With PET-OMat-S (machine-learned potential), we obtain for HfTiCN (R3m) a unit cell volume (hexagonal axes, Z = 6) of 265.4 Å³.